Calculated properties

BVCSi [R3m]; LDA; volume of the conventional unit cell (hexagonal axes): 107.3 Å³; number of atoms in the cell: 12
Al<sub>3</sub>Pt<sub>4</sub>Ca<sub>2</sub> [Cmce]; r²SCAN; cell volume V (36 atoms): 639.4 Å³
LaPbAlTiO6 [F-43m]; PBEsol; unit cell volume: 455.1 Å³; number of atoms in the cell: 40; volume per atom: 11.38 Å³
Hg<sub>2</sub>CuBSe<sub>4</sub> [I-42m]; r2SCAN+rVV10; conventional cell volume: 357.3 Å³; number of formula units Z: 2
MoVP<sub>2</sub> [Pmc2<sub>1</sub>]; N12; unit-cell volume (Z = 2): 105.3 Å³; volume per atom: 13.17 Å³
AgIn2 [P63/mmc]; HSEsol; unit cell volume: 129.7 Å³; number of formula units Z: 2
Ga<sub>5</sub>CdLi<sub>6</sub> [P3m1]; PBEsol; conventional cell volume (12 atoms): 184.0 Å³
RhCa<sub>3</sub>NaO<sub>6</sub> [R-3c]; r²SCAN; unit cell volume (hexagonal axes, Z = 6): 810.5 Å³; volume per atom: 12.28 Å³
Sc2NO [R-3m]; BEEF-vdW; volume of the unit cell (hexagonal axes, 12 atoms): 137.3 Å³; volume per atom: 11.44 Å³
MnNa<sub>2</sub>GeS<sub>4</sub> [I-4]; HSE06; volume of the conventional unit cell: 386.3 Å³; number of atoms in the cell: 16; volume per atom: 24.14 Å³
Cu<sub>3</sub>Ru [P-6m2]; HISS+SOC; volume of the conventional unit cell: 49.69 Å³; number of atoms in the cell: 4; volume per atom: 12.42 Å³
BiAgPCl [Pmn2<sub>1</sub>]; r2SCAN+rVV10; conventional cell volume: 188.0 Å³; number of atoms in the cell: 8
Al<sub>6</sub>Ni<sub>3</sub>Eu [Pmmn]; PBE+U; unit cell volume: 321.6 Å³; number of formula units Z: 2
Au<sub>4</sub>CaSb [F-43m]; HSE06; unit-cell volume: 503.1 Å³; number of formula units Z: 4
InCuPtSn [F-43m]; SevenNet-l3i5 (machine-learned potential); volume of the unit cell: 294.7 Å³; number of formula units Z: 4; volume per atom: 18.42 Å³
HgK<sub>2</sub>O<sub>2</sub> [I4/mmm]; PBE; unit cell volume: 225.2 Å³; number of formula units Z: 2